First-principles data

r²SCAN gives YAg4Al2 [I4/mmm, No. 139] a magnetic moment of 0.0 μ_B/atom.
r²SCAN gives Sc2ZnGa3Al9Si [Pmmm] a magnetic moment of 0.0 μ_B/atom.